Task: estimate the DFT-PBEsol result for tetragonal Cu7NiAl8S16 in P-4m2.
Answer: theoretical density 3.57 g/cc, energy relative to competing phases 27 meV atom⁻¹ and total DOS at the Fermi energy 0.06 per eV per atom

Q: What does HSE06+D3 give for tetragonal BaSiSb2 in I-42d?
A: The theoretical density is 5.46 g/cc and the energy relative to competing phases is 164 meV atom⁻¹.

Q: What does DFT (r2SCAN) give for Ti2ZnSb3 in P-4m2?
A: The theoretical density is 7.21 g/cc, the cohesive energy (E_coh) is 3.45 eV/atom and the total DOS at the Fermi energy is 0.555 per eV per atom.

Q: What does r2SCAN+D4 give for LiZrGe in P4/nmm?
A: The theoretical density is 5.41 g/cc, the energy relative to competing phases is 10 meV atom⁻¹ and the total DOS at the Fermi energy is 0.48 per eV per atom.

Task: estimate the DFT (r2SCAN) result for Fe4Ge in I4/m.
Answer: theoretical density 8.09 g/cc

Task: estimate the DFT-PBEsol result for orthorhombic La3SbSe2 in Immm.
Answer: theoretical density 6.56 g/cc, energy relative to competing phases 10 meV atom⁻¹ and total DOS at the Fermi energy 0.51 per eV per atom

Q: What does r2SCAN+rVV10 give for non-crystalline silicon magnesium yttrium oxide (Si0.56Mg0.32Y0.12O1.62) (remark: a learned potential made the glass)?
A: The mass per unit volume is 2.96 g/cc.

Q: What does r2SCAN+rVV10 give for non-crystalline Se-As (21 at.% As, balance Se) (remark: a learned potential made the glass)?
A: The mass per unit volume is 4.27 g/cc.

Task: estimate the hybrid DFT (HSE06) result for orthorhombic Mg2CuGaSe4 in Aem2.
Answer: theoretical density 4.236 g/cc, average nearest-neighbor distance ⟨d_NN⟩ 2.449 angstrom, lattice parameter a 8.201 angstrom, unit cell dimension b 8.129 angstrom and unit-cell parameter c 11.71 angstrom

Q: What does r2SCAN+rVV10 give for monoclinic Ru3Te5 in P21/c?
A: The theoretical density is 8.77 g/cc, the energy relative to competing phases is 74 meV atom⁻¹ and the cohesive energy (E_coh) is 4.39 eV/atom.

As measured, MnGeO3 (orthopyroxene, Pbca) has a density of 4.777 g/cm³ (calculated from lattice constants, X-ray diffraction).
Q: What does r2SCAN+U give for ilmenite-type manganese metagermanate in R-3?
A: The theoretical density is 5.57 g/cc and the energy relative to competing phases is -11 meV atom⁻¹.

Task: estimate the DFT (r2SCAN) result for Al3InPSb3 in Pm.
Answer: theoretical density 4.323 g/cc, average nearest-neighbor distance ⟨d_NN⟩ 2.572 angstrom, lattice parameter a 7.478 angstrom, unit cell dimension b 4.315 angstrom, unit-cell parameter c 14.31 angstrom and β angle of the conventional unit cell 99.98 deg

As measured, Ta0.5Hf0.5C (alloy, rock salt, Fm-3m) has a density of 13.6 g/cm³ (X-ray diffraction).
Task: estimate the DFT (r2SCAN) result for rhombohedral HfTaC2 in R-3m.
Answer: theoretical density 13.58 g/cc, energy relative to competing phases -14 meV atom⁻¹, cohesive energy (E_coh) 8.32 eV/atom and total DOS at the Fermi energy 0.27 per eV per atom

Q: What does r2SCAN+rVV10 give for non-crystalline aluminum hafnium scandium oxide (Al0.5Hf0.29Sc0.21O1.645) (remark: a learned potential made the glass)?
A: The mass per unit volume is 5.49 g/cc.

Q: What does r2SCAN+rVV10 give for orthorhombic Y3BiO6 in Cmc21?
A: The theoretical density is 6.64 g/cc, the energy relative to competing phases is 85 meV atom⁻¹ and the cohesive energy (E_coh) is 6.47 eV/atom.

Q: What does r2SCAN+rVV10 give for TlYSe4 in I4/mcm?
A: The theoretical density is 6.36 g/cc, the energy relative to competing phases is 10 meV atom⁻¹ and the cohesive energy (E_coh) is 3.98 eV/atom.